Formula; Symmetry; Functional; Result
Zn-In compound ZnIn₅; R32; r2SCAN; unit-cell volume (hexagonal axes, Z = 3) 445.4 Å³
Cs₂CrCl₄ (cesium chromium chloride); C2/c; r2SCAN+U; "unit-cell volume 920.6 Å³; number of atoms in the cell 28"
spinel Zr₃N₄; -; PBE; "cell volume V 768.6 Å³; number of atoms in the cell 56"
Na6GaAlF12; R-3m; PET-MAD-S 1.6 (machine-learned potential); unit cell volume (hexagonal axes, 60 atoms) 756.9 Å³
InGa3SbP3; R3m; r2SCAN; "cell volume V (hexagonal axes) 566.2 Å³; number of formula units Z 3"
GaAlP₂ (gallium aluminum phosphide); R3m; r2SCAN; "volume of the unit cell (hexagonal axes) 248.0 Å³; number of formula units Z 3"
Ag₂PbSeTe₂; Cmc2₁; mBEEF; volume of the conventional unit cell (24 atoms) 783.6 Å³
CdZn3S2Se2; Amm2; r2SCAN; "cell volume V 360.3 Å³; number of atoms in the cell 16"
Fe-Pt-Pd-Ni compound FePtPdNi; Pmmm; PBE; "unit cell volume 54.68 Å³; number of atoms in the cell 4"
Ti₄O₅ (titanium oxide); I4/m; r2SCAN; "volume of the unit cell 180.2 Å³; number of atoms in the cell 18; volume per atom 10.01 Å³"
In₄GaTe₅ (indium gallium telluride); Immm; r2SCAN; conventional cell volume (20 atoms) 586.7 Å³
CdBeSeTe; P3m1; PET-MAD-S 1.6 (machine-learned potential); "cell volume 102.8 Å³; number of formula units Z 1"